Within DFT-r2SCAN, tetragonal BaSr2Ga2 in P4/mbm is found to have a magnitude of the Sr quadrupole coupling constant of 41.4 MHz, a highest pure quadrupole resonance frequency of strontium of 6.90 MHz, a zz component of the Ga electric-field-gradient tensor in its principal axis system of -6.52 ×10²¹ V/m², a gallium electric field gradient (EFG) asymmetry parameter of 0.67, a magnitude of the Ga quadrupole coupling constant of 27.0 MHz and a highest pure quadrupole resonance frequency of gallium of 14.4 MHz.